DFT-HSE06 run on V2MoCrN4 [P-6m2] finished: unit cell volume = 68.73 Å³, number of atoms in the cell = 8
r2SCAN+rVV10 run on tetragonal TlPdPS4 [P42/mcm] finished: unit cell volume (28 atoms) = 792.7 Å³, volume per atom = 28.31 Å³
DFT-PBEsol run on triclinic Ca2As2O7 (dicalcium diarsenate) [P-1] finished: cell volume = 317.2 Å³, number of atoms in the cell = 22
r2SCAN+rVV10 run on Hf2FePdSb2 [I-42d] finished: volume of the conventional unit cell = 468.4 Å³, number of formula units Z = 4, volume per atom = 19.52 Å³
DFT-r2SCAN run on CaIn3Ge4 [P3m1] finished: volume of the unit cell = 2001 Å³, number of formula units Z = 10
HSE03 run on cubic V2MoRe [F-43m] finished: unit cell volume (16 atoms) = 223.4 Å³
DFT-r2SCAN run on rhombohedral Mg2AlNbO6 [R3] finished: unit-cell volume (hexagonal axes) = 301.7 Å³, number of formula units Z = 3, volume per atom = 10.06 Å³
PBE+U run on orthorhombic BaCdNi4O8 [Imm2] finished: unit cell volume (Z = 2) = 384.2 Å³
DFT-r2SCAN run on Mo3B2 [P4/mbm] finished: conventional cell volume (10 atoms) = 113.6 Å³
SevenNet-l3i5 (machine-learned potential) run on tetragonal NaMgSb [P4/nmm] finished: unit-cell volume = 166.9 Å³, number of atoms in the cell = 6, volume per atom = 27.82 Å³
DFT-PBEsol run on PtNi3Si4 [R3] finished: unit-cell volume (hexagonal axes, 24 atoms) = 291.0 Å³, volume per atom = 12.13 Å³
DFT-PBEsol run on monoclinic MgZr4N6 [C2/m] finished: unit cell volume = 278.1 Å³, number of formula units Z = 2
MACE-MPA-0 (machine-learned potential) run on tetragonal TiTaO4 [I-4m2] finished: unit cell volume (12 atoms) = 150.5 Å³, volume per atom = 12.54 Å³
r2SCAN+rVV10 run on trigonal NdHoGeCl2 [P3m1] finished: conventional cell volume (5 atoms) = 135.1 Å³, volume per atom = 27.01 Å³
PET-OMat-S (machine-learned potential) run on orthorhombic Fe3Co2Pt6Ni [Amm2] finished: conventional cell volume (24 atoms) = 315.6 Å³
DFT-PBE run on zinc-blende cadmium(II) telluride [F-43m] finished: unit cell volume (Z = 4) = 289.9 Å³